{"formula": "HgCdSeTe", "sg": "Pm, monoclinic", "case": "-1.6% [001] uniaxial strain", "xc": "N12", "strain energy Es [meV atom⁻¹]": 1.079, "axial stress under uniaxial loading (tensile positive) [GPa]": -0.637}
{"formula": "NiCo4Sc5", "sg": "P4/mmm, tetragonal", "case": "+2.4% [100] uniaxial strain, lateral dimensions fixed", "xc": "SevenNet-l3i5 (machine-learned potential)", "strain energy Es [meV atom⁻¹]": 4.504, "axial stress under uniaxial loading (tensile positive) [GPa]": 3.832}
{"formula": "BSe", "sg": "R-3m, rhombohedral", "case": "(0001) in-plane biaxial strain of -2%", "xc": "rev-vdW-DF2", "strain energy Es [meV atom⁻¹]": 11.66, "direction-averaged in-plane stress σip (positive for tension) [GPa]": -5.898}
{"formula": "orthorhombic SiS2", "case": "+1.5% [100] uniaxial strain", "xc": "PBEsol+D3(BJ)", "remark": "doubtful: it relaxed to a cell whose proportions differ from the given one's by over 8%", "strain energy Es [meV atom⁻¹]": 0.083, "axial stress under uniaxial loading (tensile positive) [GPa]": 0.127}
{"formula": "NiYSb", "sg": "F-43m, cubic", "case": "(001) in-plane biaxial strain of +0.8%", "xc": "PET-MAD-S 1.6 (machine-learned potential)", "strain energy Es [meV atom⁻¹]": 1.800, "direction-averaged in-plane stress σip (positive for tension) [GPa]": 1.650}
{"formula": "Al2S2ClBr", "sg": "Cm, monoclinic", "case": "(010) in-plane biaxial strain of +2.4%", "xc": "r2SCAN+D3(BJ)", "strain energy Es [meV atom⁻¹]": 2.294, "direction-averaged in-plane stress σip (positive for tension) [GPa]": 0.558}
{"formula": "epsilon-SnCu3", "sg": "Pmmn, orthorhombic", "case": "(010) in-plane biaxial strain of -3.6%", "xc": "r²SCAN", "remark": "doubtful", "strain energy Es [meV atom⁻¹]": 19.32}
{"formula": "CdPb3Se4", "sg": "P4/mmm, tetragonal", "case": "(100) in-plane biaxial strain of -2%", "xc": "r²SCAN", "strain energy Es [meV atom⁻¹]": 7.467, "direction-averaged in-plane stress σip (positive for tension) [GPa]": -2.127}